Computed values

Task: estimate the DFT (r2SCAN) result for a (201)-oriented surface of cesium tetrafluoroantimonate(III) in Pbam (terminated by half a layer of F over F, from the bulk band edges).
Answer: surface electron affinity 1.74 eV

Task: estimate the hybrid DFT (HSE06) result for TaZrC2 in Pmmn.
Answer: density of states within about 0.2 eV of the Fermi level 0.221 states/eV per atom